First-principles data

r2SCAN with HSE06 band edges gives an As-site vacancy (V_As) in Ga8SbAs7 (F-43m) (24g (0.0, 0.25, 0.25), in the defect's most favourable growth limit) (remark: further charges may be stable) a formation energy for E_F in the middle of the band gap of 2.24 eV. r2SCAN with HSE06 band edges predicts that a H-site vacancy (V_H) in Cs3B6H12Se4Br (P63mc) (6c site (0.43, 0.57, 0.8), in equilibrium with the host's decomposition products) has a formation energy for E_F in the middle of the band gap of 1.87 eV. r2SCAN+rVV10 with HSE06 band edges gives a H interstitial (H_i) in PdGeO4 (C2/m) (chemical potentials set by the host's decomposition products) (remark: further charges may be stable) a formation energy for E_F in the middle of the band gap of -0.09 eV. r2SCAN+rVV10 with HSE06 band edges predicts that La substituting for Ca (La_Ca) in Bi2Mg2Ca (P-3m1) (at the allowed chemical potentials that minimize its formation energy) (remark: further charges may be stable) has a formation energy for E_F in the middle of the band gap of -0.01 eV. r2SCAN+rVV10 with HSE06 band edges predicts that N on Se's site in Mg2Cd3Se5 (I-4m2) (site 4f at 0 0.5 0.65, in the growth that favours it most) (remark: further charges may be stable) has a formation energy for E_F in the middle of the band gap of 2.48 eV. r2SCAN with HSE06 band edges predicts that Si on Sc's site in pyrochlore Sc2Si2O7 (Fd-3m) (in the growth that favours it most) has a formation energy for E_F in the middle of the band gap of 1.32 eV. r2SCAN+rVV10 with HSE06 band edges predicts that Mg on Sb's site in Sb2S6O21 (P-1) (site 2i at 0.24 0.08 0.74, in the growth that favours it most) (remark: further charges may be stable) has a formation energy for E_F in the middle of the band gap of 0.27 eV. r2SCAN+rVV10 with HSE06 band edges gives Te substituting for Sb (Te_Sb) in AuCa2Sb (Fm-3m) (at the allowed chemical potentials that minimize its formation energy) a formation energy for E_F in the middle of the band gap of 1.09 eV. r2SCAN+rVV10 with HSE06 band edges gives Si substituting for Ga (Si_Ga) in AlGaTe3 (Cc) (at the allowed chemical potentials that minimize its formation energy) (remark: further charges may be stable) a formation energy for E_F in the middle of the band gap of 0.84 eV. r2SCAN+rVV10 with HSE06 band edges gives Ti substituting for W (Ti_W) in 2H-WS2 (at the allowed chemical potentials that minimize its formation energy) a formation energy for E_F in the middle of the band gap of 0.52 eV. r2SCAN+rVV10 with HSE06 band edges predicts that Ta vacancy in TaOI2 (C2/m) (in equilibrium with the phases into which the crystal would decompose) (remark: further charges may be stable) has a formation energy for E_F in the middle of the band gap of 4.60 eV. r2SCAN+rVV10 with HSE06 band edges predicts that a Cd-site vacancy (V_Cd) in ZnCdTe2 (I-42d) (at the allowed chemical potentials that minimize its formation energy) has a formation energy for E_F in the middle of the band gap of 0.75 eV. r2SCAN with HSE06 band edges gives an Al-site vacancy (V_Al) in Al2Ga3P3S3 (Pmm2) (at the allowed chemical potentials that minimize its formation energy) a formation energy for E_F in the middle of the band gap of 2.58 eV. r2SCAN with HSE06 band edges predicts that a K-site vacancy (V_K) in NbLaNaKO5 (P4/nmm) (at the allowed chemical potentials that minimize its formation energy) (remark: further charges may be stable) has a formation energy for E_F in the middle of the band gap of 0.08 eV. r2SCAN with HSE06 band edges gives Zn substituting for Cu (Zn_Cu) in SnMgCu2Se4 (I-4) (Wyckoff position 2a at (0, 0, 0), chemical potentials most favourable to the defect) a formation energy for E_F in the middle of the band gap of 0.19 eV. r2SCAN+rVV10 with HSE06 band edges predicts that Li substituting for Hg (Li_Hg) in BeHg4Se5 (I-4) (at the allowed chemical potentials that minimize its formation energy) has a formation energy for E_F in the middle of the band gap of 0.26 eV.